DFT results

## Au2Na5KO2 (space group #139)
MACE-MPA-0 (machine-learned potential) results
unit cell volume: 434.8 Å³
number of formula units Z: 2

## BN (space group P63/mmc)
DFT (LDA) results
unit cell volume (4 atoms): 21.01 Å³
volume per atom: 5.252 Å³

## BiGaWO6 (space group P-31c)
DFT (r2SCAN) results
unit cell volume (Z = 2): 228.2 Å³

## Fe2K3Rb3F12 (space group #230)
r2SCAN+U results
unit cell volume (160 atoms): 3066 Å³

## Hg3BeTeS3 (space group #160)
DFT (r2SCAN) results
unit cell volume (hexagonal axes): 594.9 Å³
number of formula units Z: 3

## SmRbTe2 (space group #166)
DFT (PBE) results
unit cell volume (hexagonal axes): 471.1 Å³
number of atoms in the cell: 12
volume per atom: 39.26 Å³

## Sn4Au2NiCo (space group #10)
PET-OMat-S (machine-learned potential) results
unit cell volume: 159.9 Å³
number of atoms in the cell: 8

## Ra2USe4 (space group Pbam)
r2SCAN+rVV10 results
unit cell volume (14 atoms): 486.9 Å³

## AlInP2 (space group #31)
DFT (r2SCAN) results
unit cell volume: 183.3 Å³
number of atoms in the cell: 8
volume per atom: 22.91 Å³

## Bi2ZnBa2 (space group #72)
hybrid DFT (HSE06) results
unit cell volume: 759.0 Å³
number of atoms in the cell: 20

## Pb2Sb2O4IBr (space group #6)
mBEEF results
unit cell volume: 252.6 Å³
number of formula units Z: 1

## Al6GaInN8 (space group #156)
DFT (PBEsol) results
unit cell volume: 178.6 Å³
number of atoms in the cell: 16

## SnIn2ZnAs4 (space group #121)
DFT (r2SCAN) results
unit cell volume: 430.0 Å³
number of formula units Z: 2

## AgNa2RbS2 (space group #58)
DFT (r2SCAN) results
unit cell volume (12 atoms): 338.8 Å³

## HfO2 (space group P42/nmc)
PW91 results
unit cell volume (Z = 2): 67.76 Å³

## InIr5Lu2B2 (space group #127)
DFT (PBEsol) results
unit cell volume: 288.0 Å³
number of atoms in the cell: 20

## Ni2SrGe2 (space group #139)
MACE-MPA-0 (machine-learned potential) results
unit cell volume (10 atoms): 181.2 Å³

## SbGa3Se4TeS (space group #8)
PET-MAD-S 1.6 (machine-learned potential) results
unit cell volume (Z = 2): 561.6 Å³
volume per atom: 28.08 Å³

## AuCuBa4 (space group #10)
DFT (PBEsol) results
unit cell volume (6 atoms): 229.3 Å³

## 3C-barium ruthenium trioxide
SevenNet-0 (machine-learned potential) results
unit cell volume (5 atoms): 67.27 Å³

## Cd6Mg2Se4TeS3 (space group #8)
DFT (PBEsol) results
unit cell volume: 859.3 Å³
number of formula units Z: 2

## Al2Cu2Ag (space group #156)
AM05 results
unit cell volume (Z = 1): 74.22 Å³
volume per atom: 14.84 Å³

## AlLa7Ca16Sb8O48 (space group #1)
r2SCANh results
unit cell volume (Z = 1): 1096 Å³
volume per atom: 13.70 Å³

## NaVO2 (space group P2/c)
DFT (PBEsol) results
unit cell volume (8 atoms): 79.42 Å³

## Co21Ge2B6 (space group #225)
DFT (r2SCAN) results
unit cell volume (116 atoms): 1119 Å³

## PtV (space group #123)
PET-OMat-S (machine-learned potential) results
unit cell volume (Z = 1): 28.52 Å³
volume per atom: 14.26 Å³

## Cd3SSe2 (space group #156)
MACE-MPA-0 (machine-learned potential) results
unit cell volume: 346.8 Å³
number of formula units Z: 2

## NiAs-type manganese monoarsenide
DFT (r2SCAN) results
unit cell volume (4 atoms): 69.44 Å³

## Nb3Ru2C2N3 (space group #38)
DFT (PBE) results
unit cell volume (20 atoms): 212.8 Å³

## CsNa2Sc3Se6 (space group Cm)
PET-OMat-S (machine-learned potential) results
unit cell volume (24 atoms): 635.2 Å³

## MgHg2Te3 (space group Cmc21)
MACE-MPA-0 (machine-learned potential) results
unit cell volume: 869.9 Å³
number of formula units Z: 4
volume per atom: 36.25 Å³

## VKF2Cl2 (space group #123)
HSE03 results
unit cell volume: 123.5 Å³
number of formula units Z: 1